Within DFT-r2SCAN, MnRhPd14 (Amm2) is found to have a magnetic moment per atom of 0.7 μ_B/atom.
Within r2SCAN+rVV10, a self-trapped electron in RbPaS3 (Pm-3m) is found to have an EST of 0.21 eV, an Ec − Et of 0.56 eV, a lattice distortion energy of 0.35 eV and a hopping barrier of 0.12 eV.